1. ZnAgPS<sub>4</sub> (I-4, No. 82): r²SCAN cell volume V (Z = 2) 310.2 Å³
2. Al<sub>6</sub>MgP<sub>6</sub>Te (P6<sub>3</sub>, No. 173): r²SCAN unit cell volume 617.4 Å³, number of formula units Z 2
3. SrAg2Au2 (I4/mmm): PET-MAD-S 1.6 (machine-learned potential) cell volume (Z = 2) 226.1 Å³
4. Sr<sub>4</sub>RuFeO<sub>8</sub> (strontium ruthenium iron oxide) (Cmmm, No. 65): PBE+U unit cell volume (28 atoms) 395.6 Å³, volume per atom 14.13 Å³
5. Li<sub>2</sub>S (lithium sulfide) (P-62m, No. 189): HSE unit cell volume (9 atoms) 126.8 Å³
6. Na4AuHCl2 (P2/m): MACE-MPA-0 (machine-learned potential) unit cell volume 181.1 Å³, number of formula units Z 1
7. intermetallic YCd<sub>3</sub> (Pm-3m, No. 221): r²SCAN unit cell volume 94.84 Å³, number of formula units Z 1
8. ordered ZnS<sub>0.5</sub>Se<sub>0.5</sub> (P6<sub>3</sub>mc, No. 186): PET-OMat-S (machine-learned potential) volume of the unit cell 175.1 Å³, number of atoms in the cell 8, volume per atom 21.89 Å³
9. IrAsTe (Pca2<sub>1</sub>, No. 29): GGA-PBEsol unit cell volume 235.1 Å³, number of atoms in the cell 12
10. intermetallic Pd<sub>3</sub>Cd (Pm-3m, No. 221): GGA-PBEsol volume of the conventional unit cell 61.97 Å³, number of formula units Z 1
11. KTe (potassium telluride) (Pbam, No. 55): MS0 volume of the unit cell (8 atoms) 295.0 Å³, volume per atom 36.87 Å³
12. rock salt CdO: PET-MAD-S 1.6 (machine-learned potential) volume of the conventional unit cell 104.1 Å³, number of formula units Z 4
13. WSSe (Cm, No. 8): PBE+D3(BJ) unit cell volume (12 atoms) 224.5 Å³
14. C15 LuFe2 (Fd-3m): RPBE unit cell volume 379.7 Å³, number of formula units Z 8, volume per atom 15.82 Å³
15. Na<sub>2</sub>SnO<sub>2</sub> (sodium tin oxide) (P2<sub>1</sub>2<sub>1</sub>2<sub>1</sub>, No. 19): r²SCAN unit cell volume (20 atoms) 326.6 Å³, volume per atom 16.33 Å³
16. WSiC<sub>2</sub> (P-4m2, No. 115): GGA-PBEsol unit-cell volume (Z = 1) 46.84 Å³
17. ScTaZnAs (scandium tantalum zinc arsenide) (Pmmn, No. 59): PET-OMAD-S (machine-learned potential) cell volume V (Z = 2) 145.3 Å³, volume per atom 18.16 Å³
18. intermetallic Ti<sub>5</sub>Mo<sub>3</sub> (P4/mmm, No. 123): r²SCAN volume of the unit cell (Z = 1) 130.2 Å³
19. YCo<sub>2</sub>B<sub>2</sub> (yttrium cobalt boride) (Fmmm, No. 69): MACE-MPA-0 (machine-learned potential) cell volume (Z = 4) 237.8 Å³, volume per atom 11.89 Å³
20. GeSiBi<sub>2</sub>Cl<sub>2</sub> (Pmm2, No. 25): r2SCAN+D3(BJ) cell volume 183.6 Å³, number of atoms in the cell 6
21. LaY2Ge4 (Immm): r²SCAN cell volume V (14 atoms) 324.2 Å³, volume per atom 23.16 Å³
22. K2SnSeTe (P21/m): r2SCAN+rVV10 unit cell volume 382.5 Å³, number of formula units Z 2
23. LaRhO<sub>3</sub> (lanthanum rhodium oxide) (Cmcm, No. 63): r²SCAN cell volume (20 atoms) 246.6 Å³, volume per atom 12.33 Å³
24. Mn2Ni2GeAs (P-4m2): r²SCAN conventional cell volume (6 atoms) 87.24 Å³